First-principles data

Within r²SCAN, CaScO2 [Fd-3m] is found to have a computed band gap of 0.00 eV.

Cs2ReBr2Cl4 [I4/mmm] was studied in HSE06, where its computed band gap equals 3.06 eV.